Computed values

trigonal Hg4 S3 Se1 (P3m1) / GGA-PBEsol / conventional cell volume 209.7 Å³ / number of formula units Z 1 / volume per atom 26.21 Å³
trigonal Ba3 O9 Ti1 Zr2 (P-3m1) / MACE-MPA-0+D3(BJ) (machine-learned potential) / conventional cell volume (Z = 1) 215.4 Å³ / volume per atom 14.36 Å³
rhombohedral La₂O₃ (lanthanum sesquioxide) (R-3m) / r²SCAN / conventional cell volume (hexagonal axes, Z = 30) 2463 Å³
monoclinic Mg1 Ni1 O6 Si2 (P2₁/c) / r²SCAN+U / volume of the unit cell 413.2 Å³ / number of atoms in the cell 40
tetragonal Au1 In1 (P4/mmm) / GGA-PBE / unit cell volume (2 atoms) 42.45 Å³
CoPdGe (P4/nmm) / AM05 / cell volume V 78.90 Å³ / number of atoms in the cell 6 / volume per atom 13.15 Å³
monoclinic Al1 Ga1 In3 Sb5 (Cm) / PET-OMAD-S (machine-learned potential) / unit cell volume 642.9 Å³ / number of formula units Z 2 / volume per atom 32.14 Å³
tetragonal Ca1 Fe2 N1 Si2 (I4/mmm) / GGA-PBEsol / volume of the unit cell (Z = 2) 163.2 Å³